Computed values

TiGa<sub>2</sub>Al in I-4m2 was studied in r2SCAN, where its magnitude of the Al quadrupole coupling constant equals 3.88 MHz and its position of the highest-frequency peak in the aluminum NQR spectrum equals 1.16 MHz.

LiBiPd2O4 in P4/nmm was studied in r2SCAN, where its magnitude of the Bi quadrupole coupling constant equals 451 MHz, its position of the highest-frequency peak in the bismuth NQR spectrum equals 75.2 MHz, its V<sub>zz</sub>(O) equals -7.05 ×10²¹ V/m², its η<sub>Q</sub>(O) equals 0.67, its magnitude of the O quadrupole coupling constant equals 4.36 MHz and its position of the highest-frequency peak in the oxygen NQR spectrum equals 1.22 MHz.

Zr<sub>2</sub>TiRu<sub>5</sub>B<sub>2</sub> in P4/mbm was studied in r2SCAN, where its magnitude of the Ti quadrupole coupling constant equals 4.47 MHz, its position of the highest-frequency peak in the titanium NQR spectrum equals 0.958 MHz, its V<sub>zz</sub>(B) equals 0.06 ×10²¹ V/m², its η<sub>Q</sub>(B) equals 0.70, its magnitude of the B quadrupole coupling constant equals 0.058 MHz and its position of the highest-frequency peak in the boron NQR spectrum equals 0.031 MHz.

Within r2SCAN, Zr<sub>3</sub>CoNiPdAl<sub>3</sub> in P-6 is found to have a magnitude of the Al quadrupole coupling constant of 3.33 MHz and a position of the highest-frequency peak in the aluminum NQR spectrum of 0.951 MHz.

Within r²SCAN+U, clinopyroxene CaNiGe<sub>2</sub>O<sub>6</sub> is found to have a magnitude of the Ni quadrupole coupling constant of 2.78 MHz, a position of the highest-frequency peak in the nickel NQR spectrum of 1.41 MHz, a V<sub>zz</sub>(Ge) of -11.1 ×10²¹ V/m², a η<sub>Q</sub>(Ge) of 0.62, a magnitude of the Ge quadrupole coupling constant of 52.6 MHz and a position of the highest-frequency peak in the germanium NQR spectrum of 8.49 MHz.

Within r²SCAN+rVV10, C<sub>8</sub>H<sub>16</sub>CuN<sub>8</sub>Ni in P-1 is found to have a magnitude of the Ni quadrupole coupling constant of 17.3 MHz and a position of the highest-frequency peak in the nickel NQR spectrum of 8.66 MHz.

CrZnAl<sub>2</sub> in I4/mmm was studied in r2SCAN, where its magnitude of the Zn quadrupole coupling constant equals 13.0 MHz, its position of the highest-frequency peak in the zinc NQR spectrum equals 3.84 MHz, its V<sub>zz</sub>(Al) equals -0.48 ×10²¹ V/m², its η<sub>Q</sub>(Al) equals 0.12, its magnitude of the Al quadrupole coupling constant equals 1.72 MHz and its position of the highest-frequency peak in the aluminum NQR spectrum equals 0.513 MHz.

Within r²SCAN+U, NiCaP₂O₇ in P1̄, #2 is found to have a magnitude of the Ni quadrupole coupling constant of 3.10 MHz and a position of the highest-frequency peak in the nickel NQR spectrum of 1.77 MHz.